formula & space group & functional & constant-volume heat capacity C$_{V}$ at 298 K (MLIP, harmonic approximation) [J/(mol K)] \\
\hline
tetragonal Be1 S4 Zn3 & I$\bar{4}$2m, tetragonal & a learned potential, harmonic, at constant volume, without any electrons' part, on a structure that the potential relaxed and DFT didn't & 170.4 \\
hexagonal Ni1 Sn2 Te3 & P6$_{3}$/mmc, hexagonal & PET-MAD, harmonic, at constant volume, on a structure that the potential relaxed and DFT didn't & 144.6 \\
orthorhombic Mo1 N4 Sc2 & Pnma, orthorhombic & PET-MAD, harmonic, at constant volume, on a structure that the potential relaxed and DFT didn't & 126.0 \\
orthorhombic N5 Nb1 Sr1 Zr2 & Pnma, orthorhombic & PET-MAD, harmonic, at constant volume, on a structure that the potential relaxed and DFT didn't & 173.7 \\
Ti3ON & R3c & a learned potential, harmonic, at constant volume, without any electrons' part, on a structure that the potential relaxed and DFT didn't & 95.0 \\
monoclinic Ag1 Co2 O4 & P2/c, monoclinic & PET-OMat, harmonic, at constant volume, on a structure that the potential relaxed and DFT didn't & 128.8 \\
triclinic FeSb$_{3}$C$_{8}$N$_{8}$H$_{20}$F$_{24}$ & P1, triclinic & a learned potential, harmonic, at constant volume, without any electrons' part, on a structure that the potential relaxed and DFT didn't & 890 \\
trigonal La1 Mn1 O6 Sb1 & P312, trigonal & a learned potential, harmonic, at constant volume, without any electrons' part, on a structure that the potential relaxed and DFT didn't & 163.8 \\
YNiTiS5 & P3 & a learned potential, harmonic, at constant volume, without any electrons' part, on a structure that the potential relaxed and DFT didn't & 177.6 \\
Sr2Co2ScN3 & Cmc21 & PET-OMat, harmonic, at constant volume, on a structure that the potential relaxed and DFT didn't & 162.4 \\
BaMgMoO5 & P-1 & PET-MAD, harmonic, at constant volume, on a structure that the potential relaxed and DFT didn't & 153.6 \\
monoclinic F6 Mg1 Mn1 Na2 & P2$_{1}$/m, monoclinic & a learned potential, harmonic, at constant volume, on a structure that the potential relaxed and DFT didn't & 216 \\
rhombohedral C3 N6 Sc2 & R$\bar{3}$c, rhombohedral & a learned potential, harmonic, at constant volume, on a structure that the potential relaxed and DFT didn't & 173 \\
trigonal Cu1 O5 Sb2 Sr1 & P$\bar{3}$, trigonal & PET-MAD, harmonic, at constant volume, on a structure that the potential relaxed and DFT didn't & 174.6 \\
BaIr2O5 & Imma & PET-OMat, harmonic, at constant volume, on a structure that the potential relaxed and DFT didn't & 159.2 \\
monoclinic Al1 Mg1 N3 Sr2 & P2$_{1}$/c, monoclinic & PET-MAD, harmonic, at constant volume, on a structure that the potential relaxed and DFT didn't & 137.2 \\